Cs2PrNdS4 [P2/m]
functional: r²SCAN+rVV10
valence-band separation E_v1 − E_v2: 0.00 eV

ZrTi3 [Pmmn]
functional: DFT-r2SCAN
bulk modulus K: 109 GPa

Zn4S3Se [P-4m2], at 4 GPa
functional: CHGNet 0.3.0 (machine-learned potential)
cell volume per atom: 20.0 Å^3/atom

In4P3As [P3m1]
functional: SevenNet-l3i5+D3(BJ) (machine-learned potential)
cell volume per atom: 26.3 Å^3/atom

MnV5Cl12 [C2/m, no. 12]
functional: r²SCAN+U+rVV10
average spin moment m_s per Mn site including the moments it induces: 5 μB

Y3Mg3Ir2Pd [P-62m, no. 189]
functional: DFT-r2SCAN
electric field gradient V_zz at Pd: 2.50 ×10²¹ V/m²
(V_xx − V_yy)/V_zz at the Pd site: 0.00
unsigned quadrupole coupling constant (QCC) of Pd: 39.9 MHz
highest NQR transition frequency for Pd: 12.0 MHz

LuB6O9(OH)3 [R3c]
functional: DFT-r2SCAN
unsigned quadrupole coupling constant (QCC) of H: 0.251 MHz
highest NQR transition frequency for H: 0.196 MHz

SrV2F12 [P-4m2, no. 115]
functional: r²SCAN+rVV10
c-axis hole mass m_h,c: 15 m0

Sr4Sn2Se9 [Pbam, no. 55]
functional: DFT-HSE06
calculated band gap E_g: 1.58 eV

RbSnGeTe3 [Cmcm, no. 63]
functional: r²SCAN+rVV10
unscreened Drude plasma energy: 1.88 eV
minimum Drude plasma frequency over polarization directions: 0.50 eV
lowest plasmon frequency: 12.42 eV
fraction of incident sunlight absorbed by an opaque specimen: 65 %
visible light transmittance of a 10 nm film: 43 %
hyperbolic window width: 0.27 eV

Hf3Ni5 [Cmcm, no. 63]
functional: DFT-r2SCAN
hyperbolic window width: 0.00 eV
absorptive part ε_2 of the interband dielectric function averaged from 800 to 2500 nm: 53

Nb4AlC2 [Cmcm, no. 63]
functional: DFT-r2SCAN
formation enthalpy: -0.55 eV atom⁻¹